Computed values

Ti2GeC MAX phase (space group P63/mmc), spin-orbit: if heavy by anisotropic Eliashberg theory in r2SCAN → superconducting transition temperature from anisotropic Eliashberg theory in r2SCAN, including any correction for spin-orbit coupling 0.5 K